DFT results

At the HSE06 level, Ag5(PO4)Se [P4/nmm] shows an electronic dielectric constant of 5.47, a refractive index n of 2.34, a Δn of 0.159, a sub-bandgap reflectance of 0.161 and an electronic polarizability αe of 24.6 Å³ per formula unit.
At the r2SCAN+rVV10 shifted to the HSE06 gap level, C14H26AuF6N10Ni2O4P [P-1] shows a RI at 589 nm (vibration direction 50° from b) of 1.54, a principal refractive index at 589 nm (40° from a) of 1.64 and a n (λ = 589 nm, E at 36° to c) of 1.65.
According to r²SCAN, a (010)-oriented dittmarite-type KMgPO4·H2O surface (outermost layer K, subsurface O) has a surface formation energy of 0.46 J m⁻².
According to r²SCAN, Cr4GaAl [Cmmm] has a magnitude of the Al quadrupole coupling constant of 2.62 MHz and a highest Al NQR frequency of 0.785 MHz.